When SnZnCs2Te4 in C2/c, no. 15 is calculated with r2SCAN+rVV10, the unit-cell volume is 2611 Å³ and the number of atoms in the cell is 64. We ran PET-OMat-S (machine-learned potential) on Au in Fm-3m and found that its unit cell volume (4 atoms) is 71.75 Å³. When Au4Ti in I4/m, no. 87 is calculated with GGA-PBEsol, the unit-cell volume is 165.2 Å³, the number of formula units Z is 2 and the volume per atom is 16.52 Å³. We ran r²SCAN on AuCuPdMg in P4/nmm, no. 129 and found that its unit cell volume is 120.6 Å³, its number of atoms in the cell is 8 and its volume per atom is 15.07 Å³. We ran LDA on PdO2F2 in P-1, no. 2 (remark: doubtful: it relaxed to a cell whose proportions differ from the given one's by over 8%) and found that its unit cell volume (Z = 2) is 112.5 Å³. We ran GGA-PBEsol on Ge2Si11C in Imm2 and found that its unit-cell volume is 523.7 Å³ and its number of atoms in the cell is 28. When Al2PAs in R3m, no. 160 is calculated with GFN1-xTB (tight binding), the unit-cell volume (hexagonal axes, 12 atoms) is 257.4 Å³. We ran HSE on Zr2Y in R-3m, no. 166 and found that its unit-cell volume (hexagonal axes, Z = 3) is 237.6 Å³.